Ca5In4Sb5 (space group P4nc, no. 104) was studied in r2SCAN+rVV10, where its Vzz(In) equals 11.2 ×10²¹ V/m², its η of the EFG at In equals 0.35, its modulus of the indium nuclear quadrupole coupling e²Qq/h equals 209 MHz and its highest In NQR frequency equals 34.5 MHz.
Within DFT-r2SCAN, CrMnRh4Al2 (space group P4/mmm, no. 123) is found to have a minimum Cr–Rh interatomic distance of 2.59 Å, a minimum Rh–Al interatomic distance of 2.59 Å and a minimum Mn–Rh interatomic distance of 2.61 Å.